{"formula": "B20 SnRh", "xc": "r²SCAN", "energy of formation [eV per atom]": -0.5}
{"formula": "CsTlGeBr4", "sg": "I4mm", "xc": "r²SCAN+rVV10", "energy of formation [eV per atom]": -1.1}